DFT results

Crystal & Symmetry & System & Method & Median speed (heat carriers along the worst direction) [km/s] & Median lifetime (heat carriers along the worst direction) [ps] \\
\hline
BaAl2S4 & P4/nbm & at 600 K & r2SCAN+rVV10 & 1.7 & 7.4 \\